Simulation summary

Task: estimate the GFN1-xTB (tight binding) result for Zr4S5Se2Te (P3m1) (external pressure of 2 GPa) (remark: doubtful: it relaxed to a cell whose proportions differ from the given one's by over 8%).
Answer: atomic volume 21.4 Å³/atom

Task: estimate the r2SCAN+rVV10 result for Y2SnSe4 (C2/m).
Answer: first moment of the normalized yttrium partial phonon density of states 139 1/cm, first moment of the normalized tin partial phonon density of states 75 1/cm and first moment of the normalized selenium partial phonon density of states 127 1/cm